Simulation summary

Crystal, Space group, Case, Functional, "Single-grain lattice thermal conductivity κl (a axis, 100 nm grain) [W/m·K]", κL along b in a single 100 nm grain [W/m·K], c-axis κph within one 100 nm crystallite [W/m·K]
BiAl2Se4, P4/nnc, at 300 K, r2SCAN+rVV10, 1.3, 1.3, 3.1
Ca2CoTeO6, P21/c, at 300 K, r2SCAN+U, 3.7, 3.6, 3.9
rhombohedral ZnPtF6 (zinc platinum fluoride), No. 148, at a temperature of 300 K, r²SCAN, 4.6, 4.6, 6.3
tetragonal Cu2MgO4 (copper magnesium oxide), No. 88, at a temperature of 600 K, r²SCAN, 2.7, 2.7, 2.9
DyMoB4, Pbam, at 600 K, r²SCAN, 6.8, 6.1, 7.0
MgPtTeO6, P42nm, at 300 K, r²SCAN, 12, 12, 14
triclinic La4Co3MnO12 (lanthanum cobalt manganese oxide), No. 2, at a temperature of 300 K, r2SCAN+U, 3.2, 3.1, 2.6
Ba4MgSi2N6, Fddd, at 300 K, r²SCAN, 4.8, 1.2, 1.4